## bilayer with bismuth tellurochloride on top of tin disulfide
r2SCAN+rVV10 results
interface binding energy: 10.1 meV Å⁻²
interlayer spacing: 3.32 Å
interfacial dipole step ΔV: -0.0153 eV

## Bi2Te2Se on MgPSe3
r2SCAN+rVV10 results
interface binding energy: 12.39 meV Å⁻²
interlayer spacing: 3.706 Å

## bilayer with zirconium nitride bromide on top of PtSSe
r2SCAN+rVV10 results
interface binding energy: 13.65 meV Å⁻²
interlayer spacing: 3.528 Å
interfacial dipole step ΔV: -0.099 eV

## phosphorene on GaSe
r2SCAN+rVV10 results
interface binding energy: 15.7 meV Å⁻²
interlayer spacing: 3.54 Å
interfacial dipole step ΔV: 0.105 eV

## bilayer with PtSeS on top of tungsten ditelluride
r2SCAN+rVV10 results
remark: unreliable, as it has next to no gap
interface binding energy: 16.40 meV Å⁻²
interlayer spacing: 3.56 Å
interfacial dipole step ΔV: 0.282 eV

## bilayer with bismuth telluride on top of In2Se3-oct
r2SCAN+rVV10 results
interface binding energy: 13.5 meV Å⁻²
interlayer spacing: 3.51 Å
interfacial dipole step ΔV: -0.166 eV

## bilayer with tungsten ditelluride on top of MoSSe
r2SCAN+rVV10 results
interface binding energy: 17.5 meV Å⁻²
interlayer spacing: 3.74 Å
interfacial dipole step ΔV: -0.0363 eV

## bilayer with platinum diselenide on top of hafnium disulfide
r2SCAN+rVV10 results
interface binding energy: 14.19 meV Å⁻²
interlayer spacing: 3.397 Å
interfacial dipole step ΔV: -0.045 eV

## bilayer with zirconium disulfide on top of Mo$_{0.5}$W$_{0.5}$Se$_2$
r2SCAN+rVV10 results
interface binding energy: 15.68 meV Å⁻²
interlayer spacing: 3.408 Å
interfacial dipole step ΔV: 0.114 eV

## bilayer with hafnium disulfide on top of PtSeS
r2SCAN+rVV10 results
interface binding energy: 14.3 meV Å⁻²
interlayer spacing: 3.29 Å
interfacial dipole step ΔV: -0.0150 eV

## Bi2Se3 on WSe2
r2SCAN+rVV10 results
remark: unreliable, as it has next to no gap
interface binding energy: 15.30 meV Å⁻²
interlayer spacing: 3.453 Å